rhombohedral K$_{2}$Hg$_{3}$NiO$_{6}$ (No. 148)
functional: r2SCAN+U
formation energy per atom: -0.86 eV atom⁻¹

hexagonal Li$_{3}$Nb$_{7}$O$_{19}$ (No. 176)
functional: r2SCAN
niobium 4d occupation number per atom: 2.4
DOS-weighted average of E − E$_{VBM}$ over occupied Nb 4d states: -3.85 eV
oxygen 2p occupation number per atom: 4.9
DOS-weighted average of E − E$_{VBM}$ over occupied O 2p states: -2.41 eV

tetragonal AgCuCdGeSe$_{4}$ (No. 82), Al substituting for Ge, growth conditions giving the lowest defect formation energy
functional: r2SCAN+rVV10 with HSE06 band edges
E$_{form}$ (E$_{F}$ at midgap): 0.51 eV

monoclinic La(SeO$_{3}$)F (No. 11), holes in the valence band
functional: HSE06 + spin-orbit coupling
thermoelectric power (TEP) at 300 K with doping of 1e+18 per cubic centimetre: 638 μV/K
thermoelectric power (TEP) at 300 K with doping of 1e+19 per cubic centimetre: 441 μV/K
thermoelectric power (TEP) at 300 K with doping of 1e+20 per cubic centimetre: 247 μV/K
thermoelectric power (TEP) at 300 K with doping of 1e+21 per cubic centimetre: 89 μV/K

cubic Fr$_{2}$SeBr$_{6}$ (No. 225)
functional: r2SCAN+rVV10
Se–Br nearest-neighbor distance: 2.59 Å
Fr–Br nearest-neighbor distance: 3.82 Å

CaLa3Ir (P21)
functional: r2SCAN
magnetic moment: 0.00 μ_B/atom

tetragonal ZrV$_{4}$IrGa$_{2}$ (No. 139)
functional: r2SCAN
density of electronic states g(E) within roughly 0.4 eV on either side of the Fermi level: 0.995 states/eV per atom
Zr$_{5}$IrGa$_{2}$–V$_{5}$IrGa$_{2}$ mixing energy (I4/mmm endmembers as reference): 106.6 meV/atom

hexagonal SrNi$_{5}$ (No. 191)
functional: r2SCAN
shear modulus G: 59.8 GPa
Young's modulus: 155 GPa
Poisson ratio (ν): 0.30
calculated density: 7.46 g/cm3
modulus of hydrostatic compression: 125 GPa
universal anisotropy factor A$_{U}$: 0.24

orthorhombic HgWO$_{4}$ (No. 60)
functional: r2SCAN+rVV10
calculated density: 8.97 g/cm3
decomposition energy (negative if stable): -33 meV/atom
atomisation energy per atom: 5.16 eV atom⁻¹
expt.: HgWO4 (monoclinic, C2/c): density 9.212 g/cm³

monoclinic C$_{14}$H$_{4}$Se$_{12}$ (No. 4)
functional: r2SCAN+D4
calculated energy gap: 1.25 eV

tetragonal Hg$_{2}$SnGeAs$_{4}$ (No. 121)
functional: r2SCAN
atomic volume: 27.0 Å³/atom

orthorhombic Ir$_{2}$S$_{2}$BrCl (No. 25)
functional: HSE06
calculated smallest direct gap: 1.17 eV
calculated E$_{gap}$ with SO coupling: 1.26 eV
calculated smallest direct gap including spin–orbit coupling (SOC): 1.33 eV

tetragonal LaVMnP$_{2}$ (No. 119), same cell size and shape as SrVMnP$_{2}$
functional: r2SCAN
remark: doubtful
magnetic moment: 0.24 μ_B/atom

Bi$_{1.917}$Ru$_{0.083}$Te$_{3}$ (No. 166), random mixed crystal
functional: r2SCAN+rVV10
mean absolute spin magnetic moment within Ru atomic spheres: 0.64 Bohr magnetons

Au4AgSn (C2/m)
functional: PBEsol
atomic volume: 17.8 Å³/atom

orthorhombic IrAsTe (No. 31)
functional: MACE-MPA-0 (machine-learned potential)
atomic volume: 21.1 Å³/atom

chalcopyrite NaPN$_{2}$
functional: r2SCAN
remark: signs depend on the cell's orientation
NLO coefficient d14: 3.87 pm/V

tetragonal CoMnAlO$_{4}$ (No. 91)
functional: HSE06
maximum absolute local magnetic moment on Mn (atomic-sphere integration): 3.35 Bohr magnetons
maximum absolute local magnetic moment on Co (atomic-sphere integration): 2.51 Bohr magnetons

CdBe7S5Se3 (P3m1)
functional: GAM
atomic volume: 17.4 Å³/atom

ScIn2N3 (P3m1)
functional: r2SCAN
magnetic moment: 0.00 μ_B/atom

monoclinic Sr$_{3}$Ga$_{2}$P$_{4}$ (No. 15)
functional: r2SCAN shifted to the HSE06 gap
n (λ = 589 nm, E at 40° to a): 3.15
refractive index n for 589 nm light polarised at 40° to the c axis: 3.28
n (E ∥ b, λ = 589 nm): 3.41

orthorhombic Sr$_{2}$Ni$_{3}$Ge$_{5}$ (No. 72)
functional: phonons alone in r2SCAN, at 300 K
r2SCAN electron mean free path at 300 K: 5.3 nm

monoclinic SrCoN$_{3}$ (No. 12)
functional: r2SCAN
energy above the convex hull: 0.0 meV/atom
atomisation energy per atom: 4.57 eV atom⁻¹
calculated density: 3.77 g/cm3

RbGaO2 (Pbca)
functional: HSE06
calculated energy gap: 4.88 eV

orthorhombic Al$_{5}$P$_{3}$Se$_{3}$ (No. 25), at T = 600 K
functional: r2SCAN
median heat-carrier speed in the least thermally conductive direction: 1.9 km s⁻¹
median τ of heat-carrying phonons along the direction of lowest κ: 22 ps

tetragonal LaCoNiAs$_{2}$ (No. 129)
functional: r2SCAN
absolute value of the nuclear quadrupole coupling constant of cobalt: 45.7 MHz
highest NQR transition frequency for Co: 9.79 MHz
EFG tensor eigenvalue V$_{zz}$ for Ni: -1.19 ×10²¹ V/m²
η$_{Q}$(Ni): 0.00
absolute value of the nuclear quadrupole coupling constant of nickel: 4.66 MHz
highest NQR transition frequency for Ni: 2.33 MHz

NdMg$_{2}$(110) deposited on lanthanum copper oxyselenide (100)
functional: r2SCAN+rVV10 with HSE06 band edges
remark: this method failed a lab check: a barrier's change between two metals on one substrate; 4f levels left out
n-type SBH: 1.28 eV
p-type SBH: 1.34 eV

monoclinic Pu(SO$_{4}$)(TeO$_{3}$) (No. 14)
functional: r2SCAN+rVV10
bulk elastic modulus: 60 GPa

FeIBr (P-1)
functional: HSE06
calculated energy gap: 3.10 eV

Sr6GeN2 (C2/m), (010) surface, 10.5 Å film
functional: HSE06
calculated energy gap: 0.00 eV

tetragonal Rh$_{2}$PtCu (No. 119)
functional: r2SCAN
atomic volume: 13.6 Å³/atom

rhombohedral NaIO$_{3}$ (No. 161)
functional: r2SCAN
calculated density: 4.22 g/cm3
decomposition energy (negative if stable): 32 meV/atom
atomisation energy per atom: 3.10 eV atom⁻¹
expt.: NaIO3 (orthorhombic, Pnma): density 4.277 g/cm³